At the r²SCAN level, the 151Eu Mössbauer parameters of EuAg₂Al₃ [P6/mmm] shows a europium isomer shift referenced to EuF₃ of -9.2 mm/s, a quadrupole coupling eQV_zz at the Eu site of 8.72 mm/s, a zz component of the Eu electric-field-gradient tensor in its principal axis system of 6.94 ×10²¹ V/m² and an electric field gradient asymmetry η at the europium nucleus of 0.00.